Calculated properties

Ba₂SnPb₃O₆ [P1] by PBEsol => unit cell volume 251.3 Å³, number of atoms in the cell 12
K₂Hg₃NiO₆ [R3̄] by r2SCAN+U => unit-cell volume (hexagonal axes, Z = 3) 613.4 Å³